Computed values

| crystal | functional | interfacial distance [Å] |
|---|---|---|
| Au(001)/WO$_3$(010) stack | r²SCAN+rVV10 | 1.88 |
| Pt(001)/corundum-type Ga$_2$O$_3$(11$\bar{2}$0) stack | r²SCAN+rVV10 | 1.71 |
| Rh(111)/α-cristobalite-type SiO$_2$(001) stack | r²SCAN+rVV10 | 1.74 |
| Au(001)/MgTiO$_3$(10$\bar{1}$4) stack | r²SCAN+rVV10 | 1.79 |
| Os(0001) on Ta3N5(011) (pseudobrookite structure) | r²SCAN+rVV10 | 1.40 |
| La(001)/YF$_3$(001) stack | r²SCAN+rVV10 | 1.99 |
| Ta(110) on ZrO2(101) (tetragonal zirconia structure) | r²SCAN+rVV10 | 1.30 |
| Pd(001)/LiGaO$_2$(010) stack | r²SCAN+rVV10 | 1.92 |
| Na(110) on LiYF4(112) (scheelite structure) | r²SCAN+rVV10 | 1.83 |
| NiAl(110)/CaTiO$_3$(100) stack | r²SCAN+rVV10 | 1.97 |
| Ru(0001) on PbWO4(001) (scheelite structure) | r²SCAN+rVV10 | 1.88 |
| Ru(0001)/B$_2$O$_3$(01$\bar{1}$1) stack | r²SCAN+rVV10 | 2.05 |